DFT results

the RPA on formation and cohesion (on PBEsol's orbitals) predicts that RhZr4Si4 (space group #12) has a RPA cohesive energy of 6.19 eV per atom.
the RPA on formation and cohesion (on PBEsol's orbitals) predicts that ordered Zr0.5Ti0.5B2 (space group #191) has a RPA cohesive energy of 6.44 eV per atom.
the RPA on formation and cohesion (on PBEsol's orbitals) predicts that CsCl-type TcTi has a RPA cohesive energy of 6.07 eV per atom.
the RPA on formation and cohesion (on PBEsol's orbitals) predicts that InY2Ge2 (space group #127) has a RPA cohesive energy of 4.33 eV per atom.
the RPA on formation and cohesion (on PBEsol's orbitals) gives SnS4 (space group #2) a RPA cohesive energy of 3.04 eV per atom.
the RPA on formation and cohesion (on PBEsol's orbitals) predicts that VTiC2 (space group #227) has a RPA cohesive energy of 6.54 eV per atom.